DFT results

1. orthorhombic Co6HfZrTiSi6 (space group Fmm2): r2SCAN+rVV10 conventional cell volume 773.8 Å³, number of atoms in the cell 60
2. Sb2Se3 (space group Pnma): MACE-MPA-0+D3(BJ) (machine-learned potential) conventional cell volume (Z = 4) 547.5 Å³